DFT results

Formula & Space group & Method & Result \\
\hline
AuSc & Cmcm & r2SCAN & (ρλ)_max (worst transport axis) 17.1 ×10⁻¹⁶ Ω m² \\
FeGaNb4 & P4/mcc & r2SCAN & nearest-neighbour Fe–Fe distance 2.52 Å; nearest-neighbour Ga–Ga distance 2.52 Å; shortest Nb–Fe distance 2.62 Å \\
C6H10N4 & P21/c & HSE06 & theoretical E_gap 3.8 eV \\
Nb13O15V2 & P4/mmm & r2SCAN & ρ 7.01 g/cm³; formation energy with respect to competing phases 17 meV atom⁻¹; cohesive energy per atom 6.73 eV atom⁻¹; DOS at EF 0.38 per eV per atom \\